1. Sn4Si3C (space group Cm): r²SCAN conventional cell volume (Z = 2) 391.0 Å³, volume per atom 24.44 Å³
2. Ta3CoB4 (space group C2/m): r²SCAN conventional cell volume (Z = 20) 1654 Å³, volume per atom 10.34 Å³
3. monoclinic Ge2Ni2Pd4Si (space group Pm, No. 6): PET-OMat-S (machine-learned potential) conventional cell volume (9 atoms) 128.1 Å³
4. monoclinic AsLiOSe (space group Cm, No. 8): r²SCAN conventional cell volume (8 atoms) 150.9 Å³
5. rhombohedral AlBiO3 (space group R-3c, No. 167): vdW-DF-cx conventional cell volume (hexagonal axes, 30 atoms) 327.8 Å³
6. rhombohedral BaO3Sn (space group R-3c, No. 167): r²SCAN (remark: doubtful) conventional cell volume (hexagonal axes, Z = 6) 423.0 Å³
7. CaPtCd (space group P-62m): r²SCAN conventional cell volume (Z = 3) 198.3 Å³
8. rhombohedral Al2S3 (space group R-3c, No. 167): GGA-PBE conventional cell volume (hexagonal axes) 525.6 Å³, number of formula units Z 6
9. orthorhombic Fe2HfO5 (space group Cmcm, No. 63): r²SCAN conventional cell volume (32 atoms) 391.4 Å³
10. orthorhombic BBaMnO4 (space group Pnma, No. 62): r²SCAN+U conventional cell volume (Z = 4) 357.3 Å³
11. tetragonal AlCFe2Pd (space group P4/mmm, No. 123): GGA-PBEsol conventional cell volume (5 atoms) 57.17 Å³, volume per atom 11.43 Å³
12. Pb3Sn2SeTe4 (space group Imm2): GGA-PBEsol conventional cell volume (Z = 2) 629.7 Å³
13. orthorhombic O3PbZr: r²SCAN conventional cell volume 575.2 Å³, number of atoms in the cell 40
14. monoclinic Co2Mn3Ni7 (space group P2/m, No. 10): MACE-MPA-0 (machine-learned potential) conventional cell volume (Z = 1) 137.2 Å³, volume per atom 11.43 Å³
15. trigonal AgPd2Sn2 (space group P3m1, No. 156): r²SCAN conventional cell volume (5 atoms) 97.38 Å³
16. orthorhombic BeCaH4O4 (space group I222, No. 23): HSE06 conventional cell volume (Z = 2) 164.0 Å³